First-principles data

At the r2SCAN level, CoGaAlS4 (P4_122) shows a formation energy from the elements of -0.85 eV/atom. At the LDA level, Si-I shows an orientation-averaged shear modulus G of 63.1 GPa, an E_iso of 155 GPa, an isotropic Poisson ratio ν of 0.232, an elastic modulus C11 of 161 GPa, an elastic modulus C12 of 64.3 GPa and an elastic modulus C13 of 64.3 GPa. Measurements on it find a shear modulus of 68.1 GPa (treated as isotropic solid), a Young's modulus of 169 GPa (diamond, 298 K, in the (111) plane), a Poisson's ratio of 0.23 (polycrystal), a C11 of 167.4 GPa (diamond structure, elastic wave velocity), a C12 of 64 GPa (cubic, single crystal, 298 K) and a C13 of 67.4 GPa (single crystal, sample axes, axes 1 and 2 not cube axes, laser ultrasonics group velocity). According to r2SCAN, a neutral O-site vacancy (VO) (site 2 of 4) in MgCu2P2O8 (C2) (52-atom supercell) has a maximum local spin moment of 0.738 μ_B. At the r2SCAN+rVV10 level, LaAlTe2 (Pm) shows a distance to the convex hull of 54 meV atom⁻¹, a cohesive energy (E_coh) of 4.48 eV/atom, a theoretical density of 5.97 g/cm³ and a heat of formation with spin-orbit effects included of -1.227 eV/atom. According to r2SCAN + spin-orbit coupling, negative charge carriers (e⁻) in SrH4P2O6 (P-1) has a Seebeck coefficient at 900 K and a carrier concentration of 1e+18 cm⁻³ of -800 μV K⁻¹, a Seebeck coefficient at 900 K and a carrier concentration of 1e+19 cm⁻³ of -602 μV K⁻¹, a Seebeck coefficient at 900 K and a carrier concentration of 1e+20 cm⁻³ of -404 μV K⁻¹ and a Seebeck coefficient at 900 K and a carrier concentration of 1e+21 cm⁻³ of -205 μV K⁻¹. According to r2SCAN, Be10Si3O16 (P-4) has a formation energy from the elements of -2.90 eV/atom. At the PBEsol level, AcInOSe2 (P4/nmm) (fixed AcInOS2 cell) (remark: doubtful: the gap is so narrow that the bands may be inverted) shows an electron band mass of 0.88 m0. According to MACE-MPA-0 (machine-learned potential), YCo2BGe (I4mm) has a frequency of the lowest Γ-point optical mode (negative values denote imaginary frequencies) of 136.1 1/cm. According to r2SCAN+U, AlV2O4 (I4_1/amd) (remark: has imaginary modes; without LO-TO splitting) has a highest-frequency Γ mode without LO–TO splitting of 759 1/cm. According to r2SCAN, GdIrGe (Pnma) has a formation energy from the elements of -0.94 eV/atom. According to HSE06 + spin-orbit coupling, negative charge carriers (e⁻) in SrBiGaO4 (Cmcm) has a largest ratio of power factor to scattering time at 300 K of 3.5 ×10¹⁰ W/(m K² s), a largest ratio of power factor to scattering time at 600 K of 9.8 ×10¹⁰ W/(m K² s) and a largest ratio of power factor to scattering time at 900 K of 19 ×10¹⁰ W/(m K² s). According to r2SCAN+DMFT at 600 K, Tl3PbNi4O14 (Pmma) has a percentage of magnetic-ion-derived states at the poorer edge of the DMFT gap Eg, reported as 0 if Eg is zero or set by a wide band of 0.00 %. According to r2SCAN with HSE06 band edges, a substitutional Al impurity at the Mg site (AlMg) in Bi2Mg4O9 (P-3c1) (site 4d, (x, y, z) = (1/3, 2/3, 0.02), μi set by the compound's decomposition phases) (remark: further charges may be stable) has a defect formation energy with EF halfway between the VBM and CBM of -0.16 eV. According to r2SCAN, recoil-free γ-ray resonance absorption by iridium-193 in Y2IrAgC (P4/mmm) has an Ir Mössbauer shift δ (w.r.t. Ir metal) of 1.35 mm/s. According to r2SCAN, PtCuAg2 (Pmm2) has a reflectance (λ = 450 nm) of 55 %, a reflectance (λ = 550 nm) of 60 %, a reflectance (λ = 633 nm) of 63 % and a reflectance (λ = 650 nm) of 63 %. According to r2SCAN+rVV10, AgHI (C2/m) has an electron band mass of 0.63 m0.